DFT results

Task: estimate the Stillinger-Weber (force field) result for CdZnSe₂ [R3m].
Answer: cell volume V (hexagonal axes) 300.9 Å³ and number of formula units Z 3

Q: What does vdW-DF-cx give for BiAsSe3 [P21/c]?
A: The volume of the conventional unit cell (Z = 4) is 517.2 Å³ and the volume per atom is 25.86 Å³.

Task: estimate the r2SCAN result for Sc₄ZnC₂S [P6̄m2].
Answer: unit cell volume 130.1 Å³ and number of formula units Z 1

Q: What does MACE-MPA-0 (machine-learned potential) give for Y₃NiZn₂Al₃ [P6̄2m]?
A: The unit cell volume is 178.8 Å³ and the number of formula units Z is 1.

Q: What does r2SCAN give for CaNi3Sn2 [P-62m]?
A: The conventional cell volume (Z = 3) is 316.4 Å³.

Task: estimate the rSCAN result for La2Bi [I4/mmm].
Answer: cell volume 413.1 Å³ and number of formula units Z 4

Task: estimate the EAM (force field) result for Pt₅Ni₄Au [P4/mmm].
Answer: cell volume V 133.2 Å³, number of formula units Z 1 and volume per atom 13.32 Å³

Q: What does PBE give for NiRu2Al3 [P-3m1]?
A: The unit cell volume is 78.23 Å³ and the number of formula units Z is 1.

Task: estimate the r2SCAN result for Ti₂NbMoC₄ [R3̄m].
Answer: volume of the unit cell (hexagonal axes) 250.5 Å³ and number of formula units Z 3

Q: What does SevenNet-0 (machine-learned potential) give for AgLi₂AcBi₂ [P3̄m1]?
A: The unit cell volume is 157.0 Å³ and the number of atoms in the cell is 6.

Task: estimate the AM05 result for GaAlBN₃ [P3m1].
Answer: volume of the conventional unit cell (Z = 1) 55.49 Å³ and volume per atom 9.248 Å³

Q: What does HSE06 give for Sc2MgO4 [R3m]?
A: The unit cell volume (hexagonal axes) is 255.9 Å³ and the number of atoms in the cell is 21.